## Ba2Ag3AuGa4 in P-4m2, No. 115
r2SCAN results
number of electrons in occupied 5p states per Ba atom: 6.0
Ba 5p-band center vs. E_F (occupied states): -13.58 eV
number of electrons in occupied 4d states per Ag atom: 9.8
Ag 4d-band center vs. E_F (occupied states): -5.14 eV
number of electrons in occupied 5d states per Au atom: 9.6
Au 5d-band center vs. E_F (occupied states): -4.82 eV

## YScIn2 in Fm-3m, No. 225
r2SCAN results
total magnetic moment per atom: 0.00 μB/atom

## CaV4O9 in P4/n, No. 85
PBEsol+DMFT at 600 K results
magnetic-ion contribution to the states at the poorer edge of the DMFT gap (0 if there is no gap or a wide band sets it): 81 %

## Hf2Ti4N3S3 in C2/c
HSE06 results
computed band gap: 0.00 eV

## vacancy-ordered double perovskite Rb2PdBr6 in Fm-3m, holes
r²SCAN + SOC results
remark: The undoped crystal's own electrons and holes change the coefficient by 10 μV/K or more up to 10¹⁹ per cm³ at 600 K and up to 10²⁰ at 900 K, and the second set's often at heavier doping and lower temperature too. Those values, of which some even have their sign reversed, hang on the gap, and on giving electrons and holes the same relaxation time. r2SCAN usually makes a gap too narrow. HSE06 gives these bands a gap of 1.22 eV
S (300 K, doping 1e+18 cm⁻³): 634 uV/K
S (300 K, doping 1e+19 cm⁻³): 437 uV/K
S (300 K, doping 1e+20 cm⁻³): 251 uV/K
S (300 K, doping 1e+21 cm⁻³): 104 uV/K

## In2Ga3Sn2 in P-1, No. 2
r2SCAN results
Im ε_inter at ħω = 3 eV: 11
Im ε_inter at ħω = 5 eV: 2.9

## In7GaAsSb7 in P1, No. 1, neutral indium-site vacancy (V_In) (site 5 of 7), cell size N_atoms = 48
PBEsol0 results
remark: doubtful
net spin magnetization integrated over the cell: 0.000 μB
largest local magnetic moment (spin contribution): 0.027 μB

## Ti2Pt3Si4 in Cmce
r2SCAN results
mean imaginary part of the interband dielectric function from 800 to 2500 nm: 30

## LiCa3RuO6 in R-3c, No. 167
r²SCAN and HSE06 results
high-frequency relative permittivity: 4.41
lattice contribution to the permittivity ε_latt: 11.9
index of refraction (n): 2.10
linear birefringence: 0.015
reflectance in the transparent region below the gap: 0.126
electronic polarizability: 16.7 Å³ per formula unit

## Cs2BaU2Se7 in I4/mmm, No. 139
r²SCAN+rVV10 results
number of electrons in occupied 5p states per Cs atom: 6.0
band center ε_5p − E_VBM of occupied Cs states: -7.85 eV
number of electrons in occupied 5p states per Ba atom: 6.0
band center ε_5p − E_VBM of occupied Ba states: -13.46 eV
number of electrons in occupied 6d states per U atom: 2.8
number of electrons in occupied 5f states per U atom: 2.9

## hexagonal TlNiF3 in P63/mmc, at 300 K
r²SCAN+U results
phonon frequency below which 50% of the heat is carried for a grain size of 100 nm: 43 cm^-1
phonon frequency below which 90% of the heat is carried for a grain size of 100 nm: 239 cm^-1

## Si19Te8 in R3c, No. 161
r2SCAN results
electron effective mass: 0.28 m_e

## Hf6ZrNb in Amm2, No. 38
r2SCAN results
computed band gap: 0.00 eV

## GaN, migration of the Ge_Ga–V_Ga pair, wurtzite, q=-2
CCSD(T) embedded in RPA+ results
remark: this method missed its lab check
migration barrier in the (0 0 1) plane: 2.67 eV

## KCrP4O12 in C2/m, No. 12
r²SCAN+U results
unsigned quadrupole coupling constant (QCC) of Cr: 5.91 MHz
highest ν_NQR(Cr): 3.31 MHz

## Sr2ON2 in I41/amd, No. 141
r2SCAN results
maximal altermagnetic spin-splitting energy: 0.51 eV
average altermagnetic spin splitting: 0.087 eV
energy gain of the most stable altermagnetic configuration over the lowest non-altermagnetic one: 57.4 meV per magnetic atom

## Ca2Bi2Se5 in Pnma, No. 62
r²SCAN+rVV10 results
bulk elastic modulus: 39 GPa

## Ca2PtSe in R-3m
PET-MAD-S 1.6+D3(BJ) (machine-learned potential) results
mean atomic volume: 24.8 Å3/atom

## Hg6Si2O7 in C2/m, No. 12
r2SCAN results
root-mean-square displacement of mercury atoms along a at 298 K: 0.088 Å
square root of the b-axis mean-square displacement of Hg at 298 K: 0.149 Å
rms thermal displacement of Hg atoms parallel to c at 298 K: 0.137 Å
root-mean-square displacement of silicon atoms along a at 298 K: 0.068 Å
square root of the b-axis mean-square displacement of Si at 298 K: 0.108 Å
rms thermal displacement of Si atoms parallel to c at 298 K: 0.103 Å

## SrRhGa6 in P4/mmm, No. 123
PBEsol results
bulk elastic modulus: 77 GPa

## Cd5ZnS3Se3 in R3, No. 146
HSE06 results
computed E_g^dir: 1.721 eV

## Sr2AlSi2 in C2/m, No. 12
r2SCAN results
bare plasma frequency ω_pl: 2.31 eV
rms electron group velocity at E_F: 3.78 ×10⁵ m/s
ρλ: 37.5 ×10⁻¹⁶ Ω m²
minimum plasma energy ħω_p: 1.65 eV
max. plasma freq.: 2.82 eV
resistivity–mean free path product along the best axis: 26.3 ×10⁻¹⁶ Ω m²

## Na2NiMnO4 in P2/m, No. 10
r²SCAN+U results
principal EFG component V_zz at the Ni site: 4.78 ×10²¹ V/m²
nickel electric field gradient (EFG) asymmetry parameter: 0.08
unsigned quadrupole coupling constant (QCC) of Ni: 18.7 MHz
highest ν_NQR(Ni): 9.37 MHz
principal EFG component V_zz at the Mn site: -6.08 ×10²¹ V/m²
manganese electric field gradient (EFG) asymmetry parameter: 0.38

## Fe5Ir3 in Cmmm, (001) surface
r²SCAN+rVV10 results
surface energy: 2.82 J m-2